{"formula": "cubic BST50", "sg": "#225", "xc": "PET-OMAD-S (machine-learned potential)", "unit cell volume (40 atoms) [Å³]": 487.2}
{"formula": "LaY2Co4Pb2", "sg": "C2/m", "xc": "DFT (PBEsol)", "unit cell volume (18 atoms) [Å³]": 356.3}